Computed values

| formula | symmetry | method | cell volume V (hexagonal axes) [Å³] | number of atoms in the cell |
|---|---|---|---|---|
| rhombohedral Pb2Sn2SSeTe2 | R3m | PET-OMat-S (machine-learned potential) | 735.8 | 24 |